Within r2SCAN, Cu6SnGe in P-6m2 is found to have a product of resistivity and electron mean free path along the least favourable axis of 10.9 ×10⁻¹⁶ Ω m².

Within r2SCAN, orthorhombic SrPt2In4 in Pnma, No. 62 is found to have a product of resistivity and electron mean free path along the least favourable axis of 46.1 ×10⁻¹⁶ Ω m².

Within r2SCAN, SrRhPdGe2 in I-4m2 is found to have a product of resistivity and electron mean free path along the least favourable axis of 20.1 ×10⁻¹⁶ Ω m².

monoclinic CuInSn in C2/m, No. 12 was studied in r2SCAN, where its product of resistivity and electron mean free path along the least favourable axis equals 13.9 ×10⁻¹⁶ Ω m².

orthorhombic Ba5Ag2AuO in Cmc21, No. 36 was studied in r2SCAN, where its product of resistivity and electron mean free path along the least favourable axis equals 70.2 ×10⁻¹⁶ Ω m².

Within r2SCAN, monoclinic PtAg2Ga8 in C2/m, No. 12 is found to have a product of resistivity and electron mean free path along the least favourable axis of 20.0 ×10⁻¹⁶ Ω m².

Within r2SCAN, orthorhombic Ni4Pt3Zn in Pmma, No. 51 is found to have a product of resistivity and electron mean free path along the least favourable axis of 14.8 ×10⁻¹⁶ Ω m² and a spin polarisation of the current of 42 %.

monoclinic Ba3Zn8Ga3 in C2/m, No. 12 was studied in r2SCAN, where its product of resistivity and electron mean free path along the least favourable axis equals 40.3 ×10⁻¹⁶ Ω m².

Ba3Ge2Sb2 in Immm was studied in r²SCAN+rVV10, where its product of resistivity and electron mean free path along the least favourable axis equals 63.5 ×10⁻¹⁶ Ω m².

Ti5MnRu6 in Immm was studied in r2SCAN, where its product of resistivity and electron mean free path along the least favourable axis equals 18.5 ×10⁻¹⁶ Ω m² and its spin polarisation of the current equals -26 %.

ScMg3Ag2 in P63/mmc was studied in r2SCAN, where its product of resistivity and electron mean free path along the least favourable axis equals 15.3 ×10⁻¹⁶ Ω m².

Within r2SCAN, Mg2Ag9Sn in P4/mmm is found to have a product of resistivity and electron mean free path along the least favourable axis of 21.2 ×10⁻¹⁶ Ω m².

LaY2As3 in Immm was studied in r²SCAN+rVV10, where its product of resistivity and electron mean free path along the least favourable axis equals 156 ×10⁻¹⁶ Ω m².

Within r2SCAN, tetragonal Sr3LaMg4 in P4/mmm, No. 123 is found to have a product of resistivity and electron mean free path along the least favourable axis of 36.9 ×10⁻¹⁶ Ω m² and a spin polarisation of the current of -15 %.

orthorhombic Sc2ZrRh3 in Cmmm, No. 65 was studied in r2SCAN, where its product of resistivity and electron mean free path along the least favourable axis equals 11.7 ×10⁻¹⁶ Ω m².

Within r2SCAN, tetragonal SrMg2Au2 in P4/mmm, No. 123 is found to have a product of resistivity and electron mean free path along the least favourable axis of 12.6 ×10⁻¹⁶ Ω m².

Within r2SCAN, tetragonal Sc2MgBi in P4/mmm, No. 123 is found to have a product of resistivity and electron mean free path along the least favourable axis of 219 ×10⁻¹⁶ Ω m².

Within r2SCAN, orthorhombic Y2RuRhGe2 in Pmc21, No. 26 is found to have a product of resistivity and electron mean free path along the least favourable axis of 41.1 ×10⁻¹⁶ Ω m².

monoclinic MgCoSn3 in C2/m, No. 12 was studied in r2SCAN, where its product of resistivity and electron mean free path along the least favourable axis equals 37.3 ×10⁻¹⁶ Ω m².

monoclinic Sr3AuIn3 in C2/m, No. 12 was studied in r2SCAN, where its product of resistivity and electron mean free path along the least favourable axis equals 82.7 ×10⁻¹⁶ Ω m².

Within r2SCAN, Y6Mg5Al in Cmmm is found to have a product of resistivity and electron mean free path along the least favourable axis of 21.3 ×10⁻¹⁶ Ω m².

La8CoNiPt2 in P2/m was studied in r2SCAN, where its product of resistivity and electron mean free path along the least favourable axis equals 40.7 ×10⁻¹⁶ Ω m² and its spin polarisation of the current equals -20 %.

Within r2SCAN, tetragonal Ti4Pd4Zn in I4/mmm, No. 139 is found to have a product of resistivity and electron mean free path along the least favourable axis of 20.4 ×10⁻¹⁶ Ω m².

LaYNi in P21/m was studied in r2SCAN, where its product of resistivity and electron mean free path along the least favourable axis equals 28.7 ×10⁻¹⁶ Ω m².